Computed values

MgIn$_{3}$ in Pm-3m; r²SCAN; unit cell volume: 97.21 Å³; number of atoms in the cell: 4
ordered Ge$_{1.5}$Sn$_{1.5}$N$_{4}$ in C2; GGA-PBE; conventional cell volume: 379.3 Å³; number of atoms in the cell: 28
CdSb$_{4}$S$_{4}$ in P-3m1; r²SCAN+D4; cell volume (9 atoms): 233.2 Å³
Zr2Nb2In in P4/mmm; r²SCAN; unit cell volume: 207.3 Å³; number of formula units Z: 2